First-principles data

LaCoGe2 (lanthanum cobalt germanide) [Cmcm]
functional: r2SCAN meta-GGA
bulk modulus K: 93 GPa

BiV2Te3I [P3m1]
functional: r²SCAN+D4
barrier height for layer gliding: 1.12 meV Å⁻²

C8H10Cl2O2Ru [P-1]
functional: r²SCAN+rVV10
electron mass 9° off the [111] direction: 2.1 mₑ
electron m* at 23° relative to the a axis: 5.2 mₑ

Na2Y2HfSe6 (sodium yttrium hafnium selenide) [C2/m]
functional: r²SCAN with spin–orbit coupling
r2SCAN band gap with spin-orbit coupling: 1.70 eV